Calculated properties

| Compound | Symmetry | Theory | Result |
|---|---|---|---|
| lanthanum tungsten nitride LaWN2 | C2/m, monoclinic | PET-OMAD-S (machine-learned potential) | volume of the unit cell (Z = 2) 115.8 Å³; volume per atom 14.47 Å³ |
| Ag12In3Bi intermetallic | Im-3m, cubic | DFT-r2SCAN | unit cell volume (Z = 2) 605.7 Å³; volume per atom 18.93 Å³ |
| NpSbTe | P4/nmm | DFT-r2SCAN | volume of the unit cell 175.2 Å³; number of atoms in the cell 6 |
| Ti5Ge2Ta2N10 | P-3m1, trigonal | DFT-r2SCAN | cell volume V 198.0 Å³; number of formula units Z 1 |
| copper gallium chloride CuGaCl4 | I-4, tetragonal | PET-MAD-S 1.6 (machine-learned potential) | volume of the unit cell (Z = 2) 299.4 Å³ |
| BaAuZn2Al intermetallic | I4mm, tetragonal | DFT-r2SCAN | unit-cell volume (10 atoms) 225.8 Å³; volume per atom 22.58 Å³ |
| titanium indium carbide Ti4InC3 | P6_3/mmc, hexagonal | DFT-r2SCAN | volume of the conventional unit cell 201.1 Å³; number of atoms in the cell 16; volume per atom 12.57 Å³ |
| potassium barium osmium oxide K2BaOsO6 | P2_1/c, monoclinic | DFT-PBE | unit cell volume 344.6 Å³; number of atoms in the cell 20 |
| Nb2VMo intermetallic | Fm-3m, cubic | DFT-r2SCAN | unit cell volume (16 atoms) 259.1 Å³; volume per atom 16.20 Å³ |
| sodium peroxide (Na2O2) | P-62m, hexagonal | DFT-r2SCAN | volume of the conventional unit cell (Z = 3) 145.6 Å³ |
| cobalt manganese sulfide CoMnS2 | P3m1, trigonal | DFT-r2SCAN | volume of the conventional unit cell 156.7 Å³; number of formula units Z 2; volume per atom 19.59 Å³ |
| Y6C2O | C2/m, monoclinic | r2SCAN+rVV10 | volume of the unit cell (18 atoms) 392.0 Å³; volume per atom 21.78 Å³ |